Computed values

- RbCrS₂ [R3m], -1% isotropic strain within the (101̄0) plane: HSE06 lowest optical phonon frequency at Γ (imaginary shown as negative) 87.27 cm-1
- Ge₂S₄F [Cmcm]: r²SCAN+rVV10 total magnetic moment per atom 0.0 μ_B/atom
- La2HgO4 [C2/m]: r2SCAN effective mass of holes in the b direction 4.3 m_0, hole effective mass mh* at 2° from [100] 4.5 m_0, m* of holes at 2° from the normal to (001) 15 m_0
- YBO₂Se [Cmc2₁], substitutional fluorine impurity at the oxygen site (F_{O}), 4a site at x = 0, y = 0.12, z = 0.52, growth conditions giving the lowest defect formation energy: r²SCAN with HSE06 band edges formation energy ΔEf with the Fermi level at the center of the bandgap 1.60 eV
- Eu₂Pd₂In [C2/c]: r2SCAN elastic constant C44 22.2 GPa, elastic constant C55 26.6 GPa, elastic constant C66 23.6 GPa, elastic constant C15 -7.8 GPa, elastic constant C25 1.1 GPa, elastic constant C35 -2.6 GPa
- MgPt₂RhO₆ [Cmmm]: HSE06 maximum absolute local magnetic moment on Rh (atomic-sphere integration) 0.67 Bohr magnetons
- NiCrSe₄ [P2/m]: r²SCAN+rVV10 Cr quadrupolar coupling constant CQ (absolute value) 3.55 MHz, highest Cr NQR frequency 1.78 MHz
- CdSe [P6₃mc], substitutional arsenic impurity at the selenium site (As_{Se}), 2a site at x = 0, y = 0, z = 0.19, growth conditions giving the lowest defect formation energy: r²SCAN+rVV10 with HSE06 band edges (remark: further charges may be stable) defect formation energy ΔHD,q (q = +2, EF = EV) 1.18 eV, defect formation energy ΔHD,q (q = +1, EF = EV) 1.14 eV, defect formation energy ΔHD,q (q = 0, EF = EV) 0.95 eV, defect formation energy ΔHD,q (q = -1, EF = EV) 1.76 eV